DFT results

According to DFT-r2SCAN, sodium trititanate (space group P2_1/m, monoclinic) has a 3d-projected electron count per Ti site in the occupied bands of 2.0, an occupied Ti 3d band center relative to the valence band maximum of -2.66 eV, a 2p-projected electron count per O site in the occupied bands of 4.9 and an occupied O 2p band center relative to the valence band maximum of -1.84 eV.

According to DFT-r2SCAN, CsTcS2O8 (space group P-3, trigonal) has a 5p-projected electron count per Cs site in the occupied bands of 6.0, an occupied Cs 5p band center relative to the valence band maximum of -8.39 eV, a 4d-projected electron count per Tc site in the occupied bands of 5.0, an occupied Tc 4d band center relative to the valence band maximum of -2.69 eV, a 3p-projected electron count per S site in the occupied bands of 1.2 and an occupied S 3p band center relative to the valence band maximum of -9.13 eV.

According to DFT-r2SCAN, AgSrF4 (space group I4_1/a, tetragonal) has a 4d-projected electron count per Ag site in the occupied bands of 9.3, an occupied Ag 4d band center relative to the valence band maximum of -2.34 eV, a 2p-projected electron count per F site in the occupied bands of 5.7 and an occupied F 2p band center relative to the valence band maximum of -2.58 eV.

At the DFT-r2SCAN level, Ga4AuSc5 (space group P4/mmm, tetragonal) shows a 4p-projected electron count per Ga site in the occupied bands of 2.4 and a Ga 4p-band center vs. EF (occupied states) of -2.78 eV.

At the DFT-r2SCAN level, PdNi3TiZr2As4 (space group Pm, monoclinic) shows a 4d-projected electron count per Pd site in the occupied bands of 9.1, a Pd 4d-band center vs. EF (occupied states) of -4.20 eV, a 4s-projected electron count per As site in the occupied bands of 1.6, an As 4s-band center vs. EF (occupied states) of -12.17 eV, a 4p-projected electron count per As site in the occupied bands of 3.8 and an As 4p-band center vs. EF (occupied states) of -4.32 eV.

According to r2SCAN+U, FeSrF5 (space group C2/c, monoclinic) has a 3d-projected electron count per Fe site in the occupied bands of 5.5, an occupied Fe 3d band center relative to the valence band maximum of -5.17 eV, a 2p-projected electron count per F site in the occupied bands of 5.7 and an occupied F 2p band center relative to the valence band maximum of -2.13 eV.

According to DFT-r2SCAN, Y5Ge4 (space group Cmce, orthorhombic) has a 4d-projected electron count per Y site in the occupied bands of 2.0, an Y 4d-band center vs. EF (occupied states) of -2.05 eV, a 4s-projected electron count per Ge site in the occupied bands of 1.4, a Ge 4s-band center vs. EF (occupied states) of -8.10 eV, a 4p-projected electron count per Ge site in the occupied bands of 3.2 and a Ge 4p-band center vs. EF (occupied states) of -1.91 eV.

At the r2SCAN+rVV10 level, Ba2InO (space group Cmcm) shows a 5p-projected electron count per Ba site in the occupied bands of 5.9, a Ba 5p-band center vs. EF (occupied states) of -14.15 eV, a 5s-projected electron count per In site in the occupied bands of 1.5, an In 5s-band center vs. EF (occupied states) of -5.12 eV, a 5p-projected electron count per In site in the occupied bands of 2.5 and an In 5p-band center vs. EF (occupied states) of -1.28 eV.

At the DFT-r2SCAN level, full-Heusler MnCo2Sb shows a 5p-projected electron count per Sb site in the occupied bands of 3.8 and a Sb 5p-band center vs. EF (occupied states) of -5.29 eV.

At the DFT-r2SCAN level, Ta2AuAgS4 (space group P-3m1, trigonal) shows a 3p-projected electron count per S site in the occupied bands of 4.5 and a S 3p-band center vs. EF (occupied states) of -4.74 eV.

According to DFT-r2SCAN, CdAl3(BO3)4 (space group R32) has a 2p-projected electron count per O site in the occupied bands of 5.0 and an O 2p-band center vs. EF (occupied states) of -3.02 eV.

At the r2SCAN+rVV10 level, Co2PdTa4Se12 (space group C2/m) shows a 3d-projected electron count per Co site in the occupied bands of 7.8, a Co 3d-band center vs. EF (occupied states) of -1.89 eV, a 4d-projected electron count per Pd site in the occupied bands of 9.0, a Pd 4d-band center vs. EF (occupied states) of -3.04 eV, a 5d-projected electron count per Ta site in the occupied bands of 3.9 and a 4p-projected electron count per Se site in the occupied bands of 4.3.

At the r2SCAN+rVV10 level, HgAg2Na2Cl6 (space group C2/m, monoclinic) shows a 4d-projected electron count per Ag site in the occupied bands of 9.9, an occupied Ag 4d band center relative to the valence band maximum of -1.68 eV, a 5d-projected electron count per Hg site in the occupied bands of 10, an occupied Hg 5d band center relative to the valence band maximum of -5.96 eV, a 3p-projected electron count per Cl site in the occupied bands of 5.6 and an occupied Cl 3p band center relative to the valence band maximum of -2.61 eV.

According to DFT-r2SCAN, CdBi2GeO6 (space group Pbcn, orthorhombic) has a 4s-projected electron count per Ge site in the occupied bands of 0.5, an occupied Ge 4s band center relative to the valence band maximum of -7.04 eV, a 4p-projected electron count per Ge site in the occupied bands of 1.0, an occupied Ge 4p band center relative to the valence band maximum of -4.06 eV, a 2p-projected electron count per O site in the occupied bands of 5.1 and an occupied O 2p band center relative to the valence band maximum of -2.50 eV.

According to r2SCAN+rVV10, C8H15N3S (space group P-1) has a 3p-projected electron count per S site in the occupied bands of 4.5 and an occupied S 3p band center relative to the valence band maximum of -1.35 eV.

According to DFT-r2SCAN, InZn2Rh (space group I-4m2, tetragonal) has a 4d-projected electron count per Rh site in the occupied bands of 8.7, a Rh 4d-band center vs. EF (occupied states) of -2.37 eV, a 3d-projected electron count per Zn site in the occupied bands of 10, a Zn 3d-band center vs. EF (occupied states) of -7.71 eV, a 5s-projected electron count per In site in the occupied bands of 1.4 and an In 5s-band center vs. EF (occupied states) of -6.68 eV.